When C16H28N2S2Zn in C2 is calculated with rVV10, the volume of the unit cell is 1811 Å³, the number of formula units Z is 4 and the volume per atom is 9.238 Å³.

We ran DFT (r2SCAN) on Pr2CoC in Immm and found that its cell volume is 188.7 Å³ and its number of atoms in the cell is 8.

When RbAlBiH in P3m1 is calculated with DFT (r2SCAN), the conventional cell volume is 112.6 Å³, the number of atoms in the cell is 4 and the volume per atom is 28.14 Å³.

When sulvanite-type Cu3NbTe4 is calculated with DFT (PBEsol), the unit cell volume is 201.4 Å³, the number of formula units Z is 1 and the volume per atom is 25.17 Å³.

When Sc2Cu2Zn in P4/mbm is calculated with DFT (r2SCAN), the volume of the conventional unit cell (10 atoms) is 168.8 Å³ and the volume per atom is 16.88 Å³.

When CoNiSi4 in R-3m is calculated with DFT (PBE), the cell volume V (hexagonal axes, Z = 3) is 233.8 Å³ and the volume per atom is 12.99 Å³.

When RhCo4 in R-3m is calculated with DFT (r2SCAN), the cell volume V (hexagonal axes) is 174.4 Å³, the number of atoms in the cell is 15 and the volume per atom is 11.63 Å³.

When FeAs2P2 in C2221 is calculated with DFT (r2SCAN), the unit cell volume (Z = 4) is 316.6 Å³.